DFT results

crystal; symmetry; system; functional; remark; calculated band gap [eV]; expt.
trigonal Al₂Ga₄As₃Sb₃; P3m1, No. 156; -; HSE12; -; 0.77; -
Sr3Al3N5; P-1; -; HSE06 hybrid DFT; -; 3.35; -
Na3Ag3As2; R-3m; -; DFT (PBEsol); doubtful: the gap is so narrow that the bands may be crossed or inverted; 0.13; -
monoclinic TlPaCl₅; C2/c, No. 15; -; r2SCAN+rVV10; -; 1.13; -
Sc6SnSe3S2; C2/m; -; r2SCAN meta-GGA; -; 0.00; -
tetragonal Y₂NiAu₃Al₄; P4̄m2, No. 115; -; r2SCAN meta-GGA; -; 0.00; -
trigonal ScIn₆GaN₈; P3m1, No. 156; -; HSE06 hybrid DFT; -; 1.21; -
tetragonal Ir₃Pt₄Cu; P4/mmm, No. 123; -; HSE06 hybrid DFT; -; 0.00; -
trigonal Rb₃Mn₂GeCl₉; P3̄m1, No. 164; -; HSE06 hybrid DFT; -; 3.79; -
cubic BaSrCaSeO₆; F4̄3m, No. 216; -; HSE06 hybrid DFT; -; 4.47; -
Pt5Se4; P21/c; no spin; r2SCAN+rVV10; -; 0.00; -
Sr2LaUO6; P21/c; -; r2SCAN+U; -; 2.66; -
M'-LuTaO₄; P2/c, No. 13; -; r2SCAN+U; -; 4.63; -
monoclinic TlSbS₂; C2/c, No. 15; -; HSE06 hybrid DFT; -; 1.56; TlSbS2 (P-1): band gap 1.42 eV (thermal gap, conductivity vs temperature)
monoclinic Ta₂MoTe₆; C2/m, No. 12; -; r2SCAN+rVV10; -; 0.00; -
orthorhombic Ba₂Te₂Se₅; Imma, No. 74; -; HSE06 hybrid DFT; -; 0.00; -